[DFT (r2SCAN)] B2 Ir3 Zn1 (space group Pmma, #51): stiffness matrix element C44 = 56.2 GPa, stiffness matrix element C55 = 86.8 GPa, stiffness matrix element C66 = 117 GPa
[r2SCAN + spin-orbit coupling] Bi2 Li3 Sm1 (space group P-3m1, #164), holes in the valence band (remark: The undoped crystal's own electrons and holes change the coefficient by 10 μV/K or more up to 10²⁰ per cm³ at 300 K, up to 10²⁰ at 600 K and up to 10²⁰ at 900 K, and the second set's often at heavier doping and lower temperature too. Those values, of which some even have their sign reversed, hang on the overlap, and on giving electrons and holes the same relaxation time. r2SCAN can close a real gap. In the DFT code and without spin-orbit coupling, HSE06 gives these bands no gap): Seebeck coefficient (1e+18 cm⁻³ doping, 900 K) = -23 uV/K, Seebeck coefficient (1e+19 cm⁻³ doping, 900 K) = -22 uV/K, Seebeck coefficient (1e+20 cm⁻³ doping, 900 K) = -10 uV/K, Seebeck coefficient (1e+21 cm⁻³ doping, 900 K) = 46 uV/K
[rev-vdW-DF2] B3 In1 N2 P2 (space group Pmm2, #25): optical reflectivity at a wavelength of 589 nm = 35.09 %, refractive index n (λ = 589 nm) = 3.092, k at 589 nm = 1.520, refractive index n (λ = 193 nm) = 2.929, k at 193 nm = 0.853
[DFT (r2SCAN)] La1 Sc2 Se4 Y1 (space group P2/m, #10): V/N = 23.2 A^3/atom
[DFT (r2SCAN)] gadolinium fluorosulfide (space group P4/nmm, #129): B/G = 1.92, vl = 5.25 km/s, shear sound velocity = 2.91 km/s, Debye-averaged speed of sound = 3.24 km/s, Debye temperature θD = 377 K, minimum lattice thermal conductivity κ_min = 0.94 W m-1 K-1
[r2SCAN + spin-orbit coupling] As4 Cd1 Mg1 Sn2 (space group I-4, #82): depth of the split-off band below the valence-band maximum = 0.31 eV, energy separation of the spin-split valence bands = 1 meV, spin-splitting coefficient αVB = 0.09 eV Å, conduction-band spin splitting = 0.00 meV, spin-splitting coefficient αCB = 0.05 eV Å
[DFT (r2SCAN)] Ca2 Ga2 O5 (space group Ima2, #46): formation energy from the elements = -2.63 eV/atom
[DFT (r2SCAN)] C1 Ga4 O4 (space group Cmc21, #36): effective mass of electrons = 0.30 m₀